KPdF4 [Cmcm]
functional: DFT (r2SCAN)
shortest Pd–F distance: 1.92 angstrom
shortest K–F distance: 2.67 angstrom

Gd4Hf3O12 [P-1]
functional: DFT (r2SCAN)
shortest Hf–O distance: 2.05 angstrom
shortest Gd–O distance: 2.24 angstrom

KRuIrO6 [P312]
functional: DFT (r2SCAN)
shortest Ir–O distance: 1.92 angstrom
shortest Ru–O distance: 1.93 angstrom
shortest K–O distance: 2.74 angstrom

orthorhombic As [Cmce, no. 64]
functional: r²SCAN+rVV10
minimum As–As interatomic distance: 2.47 angstrom

triclinic C10H14Cl2N4OZn [P-1, no. 2]
functional: r²SCAN+rVV10
shortest N–H distance: 1.01 angstrom
shortest C–H distance: 1.08 angstrom
shortest C–N distance: 1.30 angstrom
shortest C–O distance: 1.35 angstrom
minimum C–C interatomic distance: 1.39 angstrom
shortest Zn–N distance: 1.96 angstrom

triclinic NaAgCuF5 (sodium silver copper fluoride) [P-1, no. 2]
functional: r²SCAN+U
shortest Cu–F distance: 1.89 angstrom
shortest Ag–F distance: 2.07 angstrom
shortest Na–F distance: 2.27 angstrom

orthorhombic intermetallic Sc2InAl2 [Cmmm, no. 65]
functional: DFT (r2SCAN)
minimum Al–Al interatomic distance: 2.59 angstrom
shortest In–Al distance: 2.84 angstrom
shortest Sc–Al distance: 2.96 angstrom

orthorhombic LuTeCl [Pmmn, no. 59]
functional: r²SCAN+rVV10
shortest Lu–Cl distance: 2.61 angstrom
shortest Lu–Te distance: 2.98 angstrom

tetragonal YZrSi (yttrium zirconium silicide) [P4/nmm, no. 129]
functional: DFT (r2SCAN)
shortest Zr–Si distance: 2.90 angstrom
shortest Y–Si distance: 3.05 angstrom

hexagonal Ce3AlCrS7 (cerium aluminum chromium sulfide) [P63, no. 173]
functional: DFT (r2SCAN)
shortest Al–S distance: 2.22 angstrom
shortest Cr–S distance: 2.52 angstrom
shortest Ce–S distance: 2.86 angstrom

orthorhombic intermetallic BaMgIn [Pnma, no. 62]
functional: DFT (r2SCAN)
shortest Mg–In distance: 3.06 angstrom
shortest Ba–Mg distance: 3.61 angstrom

tetragonal ordered Hf0.2Zr0.8C [I4/mmm, no. 139]
functional: DFT (r2SCAN)
shortest Hf–C distance: 2.33 angstrom
shortest Zr–C distance: 2.33 angstrom

tetragonal intermetallic Y2MgCo2 [P4/mbm, no. 127]
functional: DFT (r2SCAN)
minimum Co–Co interatomic distance: 2.26 angstrom
shortest Y–Co distance: 2.90 angstrom
shortest Mg–Co distance: 3.06 angstrom

monoclinic Ag2Cr2USe6 (silver chromium uranium selenide) [C2/m, no. 12]
functional: DFT (r2SCAN)
shortest Cr–Se distance: 2.56 angstrom
shortest Ag–Se distance: 2.70 angstrom
shortest U–Se distance: 2.82 angstrom

Na3Sm2YS6 [C2/m]
functional: DFT (r2SCAN)
shortest Y–S distance: 2.76 angstrom
shortest Sm–S distance: 2.80 angstrom
shortest Na–S distance: 2.92 angstrom

hexagonal intermetallic Ba3Sr3In2Ga [P-62m, no. 189]
functional: DFT (r2SCAN)
shortest Ba–Ga distance: 3.39 angstrom
shortest Ba–In distance: 3.62 angstrom
shortest Sr–In distance: 3.76 angstrom

monoclinic ScRh3As2 (scandium rhodium arsenide) [C2/m, no. 12]
functional: DFT (r2SCAN)
shortest Rh–As distance: 2.33 angstrom
shortest Sc–As distance: 2.90 angstrom
shortest Sc–Rh distance: 2.91 angstrom

trigonal PmPdSbO6 [P-31c, no. 163]
functional: DFT (r2SCAN)
shortest Sb–O distance: 1.99 angstrom
shortest Pd–O distance: 2.00 angstrom
shortest Pm–O distance: 2.38 angstrom

monoclinic intermetallic ZrFeZn11 [C2/m, no. 12]
functional: DFT (r2SCAN)
shortest Fe–Zn distance: 2.49 angstrom
minimum Zn–Zn interatomic distance: 2.51 angstrom
shortest Zr–Zn distance: 3.01 angstrom

RhSnS4 [P2/m]
functional: r²SCAN+rVV10
shortest Rh–S distance: 2.34 angstrom
shortest Sn–S distance: 2.53 angstrom

monoclinic Ca3CeMn4O12 (calcium cerium manganese oxide) [Pm, no. 6]
functional: r²SCAN+U
shortest Mn–O distance: 1.91 angstrom
shortest Ce–O distance: 2.28 angstrom
shortest Ca–O distance: 2.31 angstrom

tetragonal intermetallic Zr2In5 [P4/mbm, no. 127]
functional: DFT (r2SCAN)
shortest Zr–In distance: 3.06 angstrom
minimum In–In interatomic distance: 3.08 angstrom

tetragonal ordered BaIn2Ga1.5Al0.5 [P-4m2, no. 115]
functional: DFT (r2SCAN)
shortest In–Ga distance: 2.72 angstrom
shortest In–Al distance: 2.82 angstrom
shortest Ba–Ga distance: 3.64 angstrom

monoclinic C12H14N2O8S2 [P21/c, no. 14]
functional: r²SCAN+rVV10
shortest C–H distance: 1.08 angstrom
shortest C–N distance: 1.35 angstrom
shortest O–S distance: 1.45 angstrom
minimum O–O interatomic distance: 1.48 angstrom